r2SCAN predicts that GdU4N4S5 (I4/mmm) has a magnetisation of 0.098 T and a spin polarisation at Fermi level of -98 %. r2SCAN gives the (001) surface of Co7Al12 (P-1) (ending in 2 Al over Co) a work function of 4.4 eV. r2SCAN with HSE06 band edges predicts that the V_In defect in Ba₂InGaO₅ (Imma, No. 74) has a unpaired electrons (charge +2) of 1, a unpaired electrons (charge 0) of 1, a unpaired electrons (charge -2) of 1 and a unpaired electrons (charge -3) of 0.00. r2SCAN with HSE06 band edges predicts that the Agᵢ defect in AgCu₂PSe₄ (I4̄2m, No. 121) (in the growth that favours it most) (remark: further charges may be stable) has a formation energy with Fermi level at valence band top (charge +1) of 0.61 eV and a formation energy with Fermi level at valence band top (charge -1) of 3.05 eV. r2SCAN+rVV10 predicts that glassy (HfO₂)₀.₅₄₃(ZrO₂)₀.₃₀₉(Y₂O₃)₀.₀₆₄(TiO₂)₀.₀₈₅ (remark: a learned potential made the glass) has a harmonic heat capacity (100 K) of 0.138 J/(g K), a harmonic heat capacity (150 K) of 0.212 J/(g K), a harmonic heat capacity (200 K) of 0.269 J/(g K), a harmonic heat capacity (250 K) of 0.311 J/(g K), a harmonic heat capacity (300 K) of 0.342 J/(g K) and a harmonic heat capacity (400 K) of 0.381 J/(g K). r2SCAN gives MnPdSi (Pnma) a states at the Fermi level of 0.32 per eV per atom. r2SCAN+rVV10 with HSE06 band edges predicts that F-43m InP(110) on Ia-3d Gd3Ga5O12(110) (remark: 4f levels left out) has a valence offset (film less substrate) of 2.22 eV and a conduction offset (film less substrate) of -1.59 eV. r2SCAN predicts that RaSrP₆ (Cm, No. 8) has a calculated least direct gap of 0.31 eV and a calculated band gap with spin-orbit coupling of 0.24 eV. HSE06 gives EuIBr (Pnma, No. 62) an electronic permittivity of 4.37, a refractive index of 2.09, a birefringence of 0.005, a reflectance below the gap of 0.125 and an electronic polarisability of 12.1 Å³ per formula unit. r2SCAN+rVV10 gives Ir(001) on a HfSiO₄(100) substrate a spacing of 1.93 Å. HSE06 predicts that cobalt monogermanide (CoGe) (Pnma, No. 62) has a calculated least direct gap of 1.23 eV. r2SCAN predicts that LaScPd (P4/nmm) has a nearest neighbours (Sc–Pd) of 2.73 Å and a nearest neighbours (La–Pd) of 2.81 Å. r2SCAN+rVV10 gives C₃H₆N₄O (P2₁/c, No. 14) an energy of formation of -0.1 eV per atom. r2SCAN gives Ra₄CaCu₂O₆(CO₃) (Amm2, No. 38) an energy above hull of 0.0 meV/atom, a cohesive energy of 5.11 eV/atom, a density of 7.14 g/cm³ and a formation energy with spin-orbit coupling of -2.231 eV/atom. r2SCAN+rVV10 predicts that Ba₂Ga (I4/mmm, No. 139) has a states at the Fermi level of 0.65 per eV per atom. r2SCAN gives Sr₄Cu₃In (Pmm2, No. 25) a volume of 30 Å³ per atom. r2SCAN predicts that the (112) surface of YbPtInGa (Pnma) has an adsorption energy of whole H2 in r2SCAN of -0.15 eV. r2SCAN predicts that Hf₄Ni₃P₈ (P4̄m2, No. 115) has an absorption of a small sphere in water (400 to 700 nm) of 14 μm²/μm³ and an absorption of a small sphere in water (700 to 1350 nm) of 4.4 μm²/μm³. HSE06 predicts that Li₂DyTmSe₄ (P2/m, No. 10) (remark: 4f levels left out) has a calculated least direct gap of 2.41 eV. r2SCAN+rVV10 with HSE06 band edges predicts that interstitial S in 2H-MoSeS (P63mc) (in the growth that favours it most) (remark: further charges may be stable) has a formation energy with Fermi level at valence band top (charge 0) of 3.45 eV, a formation energy with Fermi level at valence band top (charge -1) of 5.03 eV and a formation energy with Fermi level at valence band top (charge -2) of 5.99 eV. r2SCAN gives LaAcSn₆ (P4/mmm, No. 123) a unscreened plasma energy of free electrons of 6.81 eV, a lowest plasmon of 13.61 eV, a plasmonic quality −ε1/ε2 at 633 nm of 0.86, a sunlight absorbed by an opaque piece of 24 %, a daylight through a 10 nm film of 21 % and a width of hyperbolic range of 0.00 eV. r2SCAN with HSE06 band edges gives the Biᵢ defect in LaBiO₄ (C2/c, No. 15) (in equilibrium with the phases into which the crystal would decompose) (remark: further charges may be stable) a formation energy with Fermi level in mid gap of 1.71 eV. r2SCAN gives Sc₄AlN₂S (P6̄m2, No. 187) a permittivity at 633 nm (ε1) of 4.9 and a permittivity at 633 nm (ε2) of 10. r2SCAN+U predicts that Na₃Mg₂WO₆ (C2/m, No. 12) has a Neel temperature of 8.3 K, a mean field temperature of 12 K, a Curie Weiss temperature of 5.8 K, a magnon bandwidth of 11 meV, a fastest magnon speed of 1.9 km/s and a slowest magnon speed of 0.80 km/s. HSE06 predicts that schafarzikite-type MgSb₂O₄ has an electronic permittivity of 4.04, a refractive index of 2.01, a birefringence of 0.085, a reflectance below the gap of 0.113 and an electronic polarisability of 13.0 Å³ per formula unit. Boltzmann equation in r2SCAN+rVV10 gives strontium zirconium selenide (SrZrSe₃) (Pnma, No. 62) a share of the lattice thermal conductivity that is tunnelling between modes at 300 K by the Boltzmann equation in r2SCAN of 13.00 %, a ratio of the best direction's lattice thermal conductivity to the worst's at 300 K by the Boltzmann equation in r2SCAN of 2.97, a lattice thermal conductivity in its worst direction at 300 K by the Boltzmann equation in r2SCAN of 1.01 W/(m K), a mean width of the phonons, as a share of their frequency, at 300 K by the Boltzmann equation in r2SCAN of 2.20 % and a mean lattice thermal conductivity at 300 K by the Boltzmann equation in r2SCAN of 1.73 W/(m K). r2SCAN+U+rVV10 shifted to the HSE06 gap gives Rb2KCrI6 (R-3) a calculated onset above band gap of 0.19 eV, an onset of direct absorption at 10 per μm of 2.39 eV, a direct absorption at 589 nm of 0.00 per μm and an efficiency of an ideal solar cell 0.5 μm thick by direct absorption of 15.8 %. r2SCAN+rVV10 predicts that C10H22Cl2N2O4 (P-1) has a distance to the next valence band of 0.00 eV. r2SCAN predicts that Ca₂MoO₅ (C2, No. 5) (at 600 K) has a median free path (heat carriers) of 11 nm, a median speed (heat carriers) of 3.0 km/s and a median lifetime (heat carriers) of 3.3 ps. PET-OMAD-S+D3(BJ) (machine-learned potential) predicts that Ga₂Al₄As₃Sb₃ (P3m1, No. 156) has a bulk modulus of 60 GPa. r2SCAN predicts that glassy Ge₃₇Te₂₅S₃₈ (remark: a learned potential made the glass) has a static dielectric constant of 13.340. r2SCAN+U predicts that perovskite CdVO3 (Pnma) has a Neel temperature of 95 K, a mean field temperature of 151 K, a Curie Weiss temperature of -3.9 K, a magnon bandwidth of 110 meV, a fastest magnon speed of 23 km/s and a slowest magnon speed of 12 km/s.